DFT results

Task: estimate the r2SCAN result for HfTiTa₂B₄ (space group Pmm2, orthorhombic).
Answer: optical absorption per unit volume of a small spherical particle in water between 400 and 700 nm 13 μm²/μm³ and optical absorption per unit volume of a small spherical particle in water between 700 and 1350 nm 5.3 μm²/μm³

Task: estimate the r2SCAN+rVV10 result for PtTe₂ (space group Pnma, orthorhombic).
Answer: optical absorption per unit volume of a small spherical particle in water between 400 and 700 nm 14 μm²/μm³ and optical absorption per unit volume of a small spherical particle in water between 700 and 1350 nm 4.3 μm²/μm³

Task: estimate the r2SCAN result for Ba₂Zn₁₅In₂ (space group R3̄m, rhombohedral).
Answer: optical absorption per unit volume of a small spherical particle in water between 400 and 700 nm 8.1 μm²/μm³ and optical absorption per unit volume of a small spherical particle in water between 700 and 1350 nm 2.5 μm²/μm³

Q: What does r2SCAN+rVV10 give for La₅GeTe₄ (space group I4/m, tetragonal)?
A: The optical absorption per unit volume of a small spherical particle in water between 400 and 700 nm is 15 μm²/μm³ and the optical absorption per unit volume of a small spherical particle in water between 700 and 1350 nm is 16 μm²/μm³.

Q: What does r2SCAN give for Ti₂CuN (space group Cmcm, orthorhombic)?
A: The optical absorption per unit volume of a small spherical particle in water between 400 and 700 nm is 16 μm²/μm³ and the optical absorption per unit volume of a small spherical particle in water between 700 and 1350 nm is 4.9 μm²/μm³.

Task: estimate the r2SCAN result for Hf₂MoC₃ (space group P3̄m1, trigonal).
Answer: optical absorption per unit volume of a small spherical particle in water between 400 and 700 nm 15 μm²/μm³ and optical absorption per unit volume of a small spherical particle in water between 700 and 1350 nm 4.7 μm²/μm³

Task: estimate the r2SCAN result for Nb2RhAu2 (space group Immm).
Answer: optical absorption per unit volume of a small spherical particle in water between 400 and 700 nm 12 μm²/μm³ and optical absorption per unit volume of a small spherical particle in water between 700 and 1350 nm 3.7 μm²/μm³

Q: What does r2SCAN+rVV10 give for Bi (space group Im-3m)?
A: The optical absorption per unit volume of a small spherical particle in water between 400 and 700 nm is 9.2 μm²/μm³ and the optical absorption per unit volume of a small spherical particle in water between 700 and 1350 nm is 1.6 μm²/μm³.

Task: estimate the r2SCAN result for Ti8In4CN3 (space group P-3m1).
Answer: optical absorption per unit volume of a small spherical particle in water between 400 and 700 nm 15 μm²/μm³ and optical absorption per unit volume of a small spherical particle in water between 700 and 1350 nm 4.8 μm²/μm³

Q: What does r2SCAN give for Ta₂Nb₂In (space group C2/m, monoclinic)?
A: The optical absorption per unit volume of a small spherical particle in water between 400 and 700 nm is 12 μm²/μm³ and the optical absorption per unit volume of a small spherical particle in water between 700 and 1350 nm is 4.2 μm²/μm³.

Q: What does r2SCAN give for Fe15Ir (space group Pm-3m)?
A: The optical absorption per unit volume of a small spherical particle in water between 400 and 700 nm is 15 μm²/μm³ and the optical absorption per unit volume of a small spherical particle in water between 700 and 1350 nm is 5.7 μm²/μm³.

Q: What does r2SCAN give for Ir₂Zn₃Al₈ (space group Cmmm, orthorhombic)?
A: The optical absorption per unit volume of a small spherical particle in water between 400 and 700 nm is 15 μm²/μm³ and the optical absorption per unit volume of a small spherical particle in water between 700 and 1350 nm is 6.1 μm²/μm³.